Simulation summary

Ga2 In1 Sn4 (Cmmm) by r2SCAN → ε_2^inter(0.5 eV) 151, ε_2^inter(0.75 eV) 107, ε_2^inter(1 eV) 76, ε_2^inter(1.25 eV) 54, ε_2^inter(1.5 eV) 43, ε_2^inter(2 eV) 23
(010)-oriented Ag2 Hg1 S3 Si1 Te1 surface (Cm), 11.9 Å thick film by HSE06 → specific surface energy 0.21 J/m^2
Ge1 Ir1 La1 N1 (P4/nmm) by r2SCAN → V_zz at the N nucleus 0.74 ×10²¹ V/m², EFG asymmetry (N) 0.00, absolute value of the nuclear quadrupole coupling constant of nitrogen 0.366 MHz, highest N NQR frequency 0.274 MHz
Ge1 Y2 (Cmcm) by r2SCAN → average interband dielectric loss factor ε″ over the 800–2500 nm band 26
Au3 Pd3 Y2 (R32) by r2SCAN → 4d orbital population per Y atom (occupied states) 2.1, yttrium 4d band centre (filled states only, Fermi level at zero) -2.96 eV, 4d orbital population per Pd atom (occupied states) 9.4, palladium 4d band centre (filled states only, Fermi level at zero) -2.57 eV, 5d orbital population per Au atom (occupied states) 9.6, gold 5d band centre (filled states only, Fermi level at zero) -4.71 eV
Cu2InSe2S (Cc) by r2SCAN → DOS(E_F) 0.48 per eV per atom
thortveitite-type scandium pyrogermanate, (100) biaxial strain, ε = +3% by HSE06+BSE → exciton binding energy (lowest direct state) 0.922 eV, lowest bright exciton energy 5.193 eV, refractive index at λ = 589 nm from the Bethe–Salpeter equation 1.960 [experiment: unstrained Sc2Ge2O7 (C2/m): refractive index 1.847]
C7 Ge4 Si1 (P3m1) by GFN1-xTB (tight binding) (remark: doubtful: the cell is unstable against strain in DFT) → elastic stiffness constant C11 317.3 GPa, elastic stiffness constant C12 134.9 GPa, elastic stiffness constant C13 48.93 GPa, elastic stiffness constant C33 164.8 GPa, elastic stiffness constant C44 -19.03 GPa
C8 Ce1 Pa4 Y3 (R-3m) by HSE06 → ρ 8.97 g/cm³, decomposition energy (negative if stable) 20 meV per atom
Tl3Mn2PaTe6 (C2/m) by r²SCAN+rVV10 → ΔE_f -0.61 eV/atom
(111)-oriented Bi1 Hg2 La1 surface (P4/mmm) by RPA, on RPBE's structures (remark: relaxed again to a volume 9% larger than its try's) → OH adsorption energy (RPA) -0.90 eV
KPdScCl6 (P312) by r²SCAN+rVV10 → ΔE_f -1.84 eV/atom
C₁₀H₁₀O₂S₂ (C2/c) by r²SCAN+rVV10 → valence-band hole effective mass at an angle of 15° to a 6.0 m_e, hole effective mass along [010] 16 m_e, m_h* (15° from c*) 25 m_e
Ba1 O3 Sn2 (C2/c), point defect Co_Sn, in the growth limit that most favours this defect by r²SCAN with HSE06 band edges (remark: further charges may be stable) → formation energy at the VBM for charge state +2 1.91 eV, formation energy at the VBM for charge state 0 1.25 eV, formation energy at the VBM for charge state -1 2.69 eV
gallium tantalate (Cmmm) by optB88-vdW → lowest Γ-point phonon frequency excluding acoustic modes (imaginary reported as negative) 93.30 cm^-1
Hf1 Pt2 (I4/mmm) by HISS → electronic density of states near the Fermi level (within about 0.2 eV) 0.383 states/eV per atom, mean Fermi velocity ⟨v_F⟩ 5.403 10⁵ m/s